Computed values

Zr2CoGe4 (Cmcm)
functional: DFT (PBE)
unit-cell volume (Z = 4): 481.9 Å³

FeGa2Ge (Cmc21)
functional: DFT (r2SCAN)
unit-cell volume: 235.5 Å³
number of atoms in the cell: 16
volume per atom: 14.72 Å³

Bi2SeS2 (Pnma)
functional: r2SCAN+rVV10
unit-cell volume (Z = 4): 532.4 Å³

BaPtGe (P213)
functional: DFT (PBEsol)
unit-cell volume: 307.0 Å³
number of atoms in the cell: 12

trigonal Te
functional: PBE+D3(BJ)
unit-cell volume: 95.69 Å³
number of atoms in the cell: 3

TiZr (Pmmn)
functional: DFT (PBEsol)
unit-cell volume: 78.56 Å³
number of formula units Z: 2
volume per atom: 19.64 Å³

SnWO5 (Cm)
functional: PET-OMat-S (machine-learned potential)
remark: doubtful
unit-cell volume (Z = 2): 204.0 Å³

Sr2LaSi (P21/c)
functional: DFT (r2SCAN)
unit-cell volume: 2625 Å³
number of atoms in the cell: 64

La2NiRu3 (R-3m)
functional: DFT (r2SCAN)
unit-cell volume (hexagonal axes, Z = 3): 327.6 Å³

ZnGeN2 (P-6m2)
functional: PBE+D3(BJ)
unit-cell volume (4 atoms): 51.80 Å³

γ-InSe (R3m)
functional: DFT (LDA)
unit-cell volume (hexagonal axes): 338.4 Å³
number of atoms in the cell: 12
volume per atom: 28.20 Å³

Ti4Fe3Co (Im-3m)
functional: DFT (PBEsol)
unit-cell volume (Z = 2): 198.8 Å³

2H-InAs
functional: DFT (r2SCAN)
unit-cell volume (Z = 2): 114.0 Å³

Al2Si2S5O (Cm)
functional: DFT (PBEsol)
unit-cell volume (20 atoms): 347.0 Å³

Pb2TiO4 (P42/mbc)
functional: vdW-DF3-opt2
unit-cell volume (28 atoms): 455.6 Å³

Pb2HgSSe2 (P3m1)
functional: hybrid DFT (HSE06)
unit-cell volume: 208.2 Å³
number of formula units Z: 1

Sc2AlGa3 (R-3m)
functional: PET-OMAD-S (machine-learned potential)
unit-cell volume (hexagonal axes): 307.0 Å³
number of atoms in the cell: 18

RuPtZnAl (F-43m)
functional: N12
unit-cell volume: 216.5 Å³
number of formula units Z: 4

AgGaSe2 (P-4m2)
functional: DFT (r2SCAN)
unit-cell volume (4 atoms): 99.32 Å³

Nb10O23I4 (Cmm2)
functional: r2SCAN+rVV10
unit-cell volume (74 atoms): 1204 Å³

Ba2H3Br (P-3m1)
functional: DFT (PBEsol)
unit-cell volume: 124.3 Å³
number of formula units Z: 1
volume per atom: 20.72 Å³

SrMgPd2Ga (I-4m2)
functional: r2SCAN+rVV10
unit-cell volume: 206.3 Å³
number of atoms in the cell: 10
volume per atom: 20.63 Å³

Lu4PdPt3Si4 (C2)
functional: DFT (r2SCAN)
unit-cell volume: 461.7 Å³
number of atoms in the cell: 24

Sc6S2OSe6 (Imm2)
functional: DFT (r2SCAN)
unit-cell volume: 933.3 Å³
number of formula units Z: 2
volume per atom: 31.11 Å³

La3MnBi5 (P63/mcm)
functional: DFT (r2SCAN)
unit-cell volume (Z = 2): 546.1 Å³

HfZrTi2Cu4Si8 (I4mm)
functional: DFT (PBEsol)
unit-cell volume (32 atoms): 453.2 Å³

ScAg2 (I4/mmm)
functional: PET-OMAD-S (machine-learned potential)
unit-cell volume (Z = 2): 107.9 Å³

Rb2NaNbO4 (I-42m)
functional: vdW-DF2
unit-cell volume (Z = 2): 350.7 Å³

HfMnPb (P-62c)
functional: DFT (PBE)
unit-cell volume: 352.4 Å³
number of formula units Z: 6

Ba6Cr5SiO16 (R3)
functional: r2SCAN+U
unit-cell volume (hexagonal axes, Z = 6): 2438 Å³

ZrO2SCl4 (P-1)
functional: r2SCAN+rVV10
unit-cell volume (Z = 2): 375.0 Å³

Na4MgTe2Cl2 (I4/mmm)
functional: DFT (PBE)
unit-cell volume: 475.4 Å³
number of formula units Z: 2